* FeV₃ (space group Pm3̄n): DFT (r2SCAN) vibrational entropy (50 K) 3.2 J/(mol K), vibrational entropy (100 K) 21.2 J/(mol K), vibrational entropy (200 K) 65.6 J/(mol K), vibrational entropy (298 K) 99.6 J/(mol K), vibrational entropy (600 K) 165.6 J/(mol K), vibrational entropy (1000 K) 216.0 J/(mol K)